First-principles data

[DFT-r2SCAN] monoclinic AgGaAl2 [C2/c, No. 15]: EFG tensor eigenvalue Vzz for Ag = -4.43 ×10²¹ V/m², ηQ(Ag) = 0.04, EFG tensor eigenvalue Vzz for Ga = -6.06 ×10²¹ V/m², ηQ(Ga) = 0.11, magnitude of e²qQ/h at the Ga site = 25.1 MHz, highest pure quadrupole resonance frequency of gallium = 12.6 MHz
[DFT-r2SCAN] triclinic Li4SnP6O18 [P1, No. 1]: EFG tensor eigenvalue Vzz for Sn = -9.81 ×10²¹ V/m², ηQ(Sn) = 0.67
[DFT-r2SCAN] monoclinic Li3Y2AcS6 [C2/m, No. 12]: EFG tensor eigenvalue Vzz for Y = 0.92 ×10²¹ V/m², ηQ(Y) = 0.10, EFG tensor eigenvalue Vzz for Ac = 13.4 ×10²¹ V/m², ηQ(Ac) = 0.04
[DFT-r2SCAN] orthorhombic Bi3BS6 [Cmc21, No. 36]: EFG tensor eigenvalue Vzz for B = -0.35 ×10²¹ V/m², ηQ(B) = 0.39, magnitude of e²qQ/h at the B site = 0.344 MHz, highest pure quadrupole resonance frequency of boron = 0.176 MHz